Computed values

1. film of orthorhombic Si2N2O(100) on hexagonal WS2(0001): r²SCAN+rVV10 shortest film–substrate distance 2.78 Å
2. barium copper antimonide BaCuSb3 (Cmcm): r²SCAN+rVV10 interband part of Im ε(ω) at a photon energy of 3 eV 13, interband part of Im ε(ω) at a photon energy of 5 eV 7.4
3. Mn5Co intermetallic (Cmmm), (110)-oriented surface, terminated by a half layer of Mn, with Mn, Mn and Co beneath: DFT-r2SCAN shift of the outer Mn atoms toward the vacuum, relative to the slab midplane -0.09 Å
4. Al5PSb4 (I-4), at 3 GPa: DFT-r2SCAN calculated direct gap E_g,dir 1.789 eV